DFT results

| Compound | Symmetry | Theory | Result |
|---|---|---|---|
| Ir2La3Ge3 | Cmcm, No. 63 | r²SCAN | unit cell volume (Z = 4) 738.2 Å³ |
| elpasolite LuNaCs2F6 | - | PBE0 | cell volume 744.4 Å³; number of formula units Z 4 |
| Si2BP | I-42d, No. 122 | r²SCAN | unit-cell volume 243.2 Å³; number of atoms in the cell 16; volume per atom 15.20 Å³ |
| Ga2Li2SeTe3 | C2, No. 5 | HSE06 | unit-cell volume 450.9 Å³; number of atoms in the cell 16 |
| NbBiSr2O6 | P4mm, No. 99 | r²SCAN | volume of the unit cell (Z = 1) 163.0 Å³; volume per atom 16.30 Å³ |
| Sb | Fm-3m, No. 225 | LDA | volume of the conventional unit cell (4 atoms) 103.1 Å³ |
| Nb2TaN3 | Cm, No. 8 | PET-OMat-S+D3(BJ) (machine-learned potential) | unit-cell volume (Z = 4) 259.8 Å³ |
| V2Hf3S2Se8 | P3m1, No. 156 | PBE+D3(BJ) | unit cell volume (Z = 1) 324.2 Å³ |
| AgPd3Ca2 | R-3m, No. 166 | r²SCAN | unit-cell volume (hexagonal axes) 350.1 Å³; number of formula units Z 3 |
| NbTa2C3 | Cmcm, No. 63 | PBEsol | volume of the conventional unit cell (24 atoms) 263.5 Å³; volume per atom 10.98 Å³ |
| AlInSbAs | Pmm2, No. 25 | PET-MAD-S 1.6 (machine-learned potential) | unit cell volume 114.8 Å³; number of atoms in the cell 4; volume per atom 28.70 Å³ |
| Y3Ni2CuAl3 | P-62m | r²SCAN | unit cell volume (Z = 1) 164.7 Å³ |